HoRh2Si2 (#139) by r2SCAN => cell volume V 160.8 Å³, number of atoms in the cell 10
Al2CoIr2PdTi2 (#115) by r2SCAN => cell volume V (8 atoms) 112.3 Å³
Ag2Na3PtSn3 (#62) by r2SCAN => cell volume V (36 atoms) 829.1 Å³
Hg3Mg2S5 (#119) by rSCAN => cell volume V 491.5 Å³, number of formula units Z 2
MgZnGe2O6 (R3) by PBEsol => cell volume V (hexagonal axes) 295.7 Å³, number of formula units Z 3
AsBiHg (#156) by r2SCAN+rVV10 => cell volume V (3 atoms) 82.17 Å³
CoHNi4 (#166) by r2SCAN => cell volume V (hexagonal axes, Z = 3) 164.2 Å³
GaIn2N6Sc3 (#146) by PBE => cell volume V (hexagonal axes) 520.8 Å³, number of formula units Z 3
Ru2MnGe (Fm-3m) by rev-vdW-DF2 => cell volume V 212.6 Å³, number of formula units Z 4
CoFePt2 (#123) by EAM (force field) => cell volume V (4 atoms) 51.43 Å³, volume per atom 12.86 Å³
AlNiTaW (#216) by r2SCAN => cell volume V (16 atoms) 238.2 Å³
Mg2MoO5 (#2) by r2SCAN+U => cell volume V (Z = 2) 174.2 Å³
AsB6P3Sb2 (#1) by PET-MAD-S 1.6+D3(BJ) (machine-learned potential) => cell volume V 164.4 Å³, number of atoms in the cell 12
PSiTe2Ti2 (#115) by rVV10 => cell volume V (6 atoms) 125.9 Å³
Zn4SSeTe2 (R3m) by PET-OMAD-S (machine-learned potential) => cell volume V (hexagonal axes) 583.4 Å³, number of atoms in the cell 24, volume per atom 24.31 Å³
bismuth(III) selenide (#12) by HSE06+D3 => cell volume V (20 atoms) 532.2 Å³
cerium metal (#63) by LDA => cell volume V (4 atoms) 91.12 Å³, volume per atom 22.78 Å³
As2Ba4Cl (#166) by r2SCAN+rVV10 => cell volume V (hexagonal axes, Z = 3) 906.1 Å³
BaRh5V3 (#12) by r2SCAN => cell volume V (72 atoms) 1338 Å³, volume per atom 18.58 Å³
GePt4Sc2Si (#38) by r2SCAN => cell volume V 259.8 Å³, number of formula units Z 2
Cs5F4I (C2/m) by HSE06 => cell volume V (20 atoms) 708.6 Å³
ScSe2 (#129) by PBEsol => cell volume V 118.0 Å³, number of atoms in the cell 6
Ge2Si3Sn2 (#160) by PBEsol => cell volume V (hexagonal axes, 42 atoms) 1035 Å³
HfTaC2 (P4/mmm) by AM05 => cell volume V 45.81 Å³, number of formula units Z 1
Ga6NP5 (C222) by GFN1-xTB (tight binding) => cell volume V 499.7 Å³, number of formula units Z 2
AgPbSr (#189) by r2SCAN+SOC => cell volume V 253.8 Å³, number of formula units Z 3
cubic perovskite CsHgF3 (Pm-3m) by PBEsol => cell volume V (Z = 1) 96.01 Å³
copper(I) hexafluoroantimonate (#148) by rev-vdW-DF2 => cell volume V (hexagonal axes) 339.3 Å³, number of formula units Z 3
BiGa2P (#115) by PET-OMAD-S (machine-learned potential) => cell volume V 101.2 Å³, number of formula units Z 1
LaOPTi (#129) by r2SCAN => cell volume V (Z = 2) 151.0 Å³
2H-elemental silver by PBE => cell volume V 35.68 Å³, number of atoms in the cell 2, volume per atom 17.84 Å³
GeSn2Te3 (#164) by r2SCAN+rVV10 => cell volume V (Z = 1) 178.3 Å³